Simulation summary

Q: What does DFT (r2SCAN) give for LaSc2Fe9 in R-3m, rhombohedral?
A: The bulk modulus is 115 GPa.

Task: estimate the DFT (r2SCAN) result for SnSbO4 in Cmmm, orthorhombic.
Answer: bulk modulus 186 GPa

Q: What does DFT (r2SCAN) give for VMo in Pm-3m?
A: The bulk modulus is 239 GPa.

Task: estimate the DFT (r2SCAN) result for Ti4V3Cr5 in Amm2, orthorhombic.
Answer: bulk modulus 131 GPa

Task: estimate the DFT (r2SCAN) result for ScMgIrZn in F-43m, cubic.
Answer: bulk modulus 117 GPa

Task: estimate the r²SCAN+rVV10 result for PtAu in R-3m.
Answer: bulk modulus 224 GPa

Q: What does r²SCAN+rVV10 give for Ga2SiTe in I-42d?
A: The bulk modulus is 59 GPa.

Q: What does DFT (r2SCAN) give for Cu2MgSiSe2S2 in C2, monoclinic?
A: The bulk modulus is 74 GPa.

Q: What does RPBE give for MnSiO3 clinopyroxene?
A: The bulk modulus is 112 GPa.
Experiment gives it a bulk modulus of 102 GPa (clinopyroxene P21/c).

Task: estimate the DFT (r2SCAN) result for Hf3Zr2Co2 in C2/m.
Answer: bulk modulus 116 GPa

Task: estimate the DFT (r2SCAN) result for Na5P3O10 in C2/c, monoclinic.
Answer: bulk modulus 43 GPa

Q: What does r²SCAN+U give for MoO(SO4) in P-1, triclinic?
A: The bulk modulus is 66 GPa.